First-principles data

chalcopyrite BeSnP2 by r²SCAN with independent particles and HSE06's gap, at long wavelengths → long-wavelength birefringence in the independent-particle approximation 0.123, static refractive index in the independent-particle approximation 3.08
sphene (calcium titanium silicate) (C2/c, no. 15) by r²SCAN with independent particles and HSE06's gap, at long wavelengths → long-wavelength birefringence in the independent-particle approximation 0.157, static refractive index in the independent-particle approximation 1.94; vs expt.: refractive index 1.9 (sphene (titanite), at 589 nm, least principal value); CaTiSiO5 (sphene (titanite), P21/c): size of the birefringence 0.12 (single crystal, at 589 nm)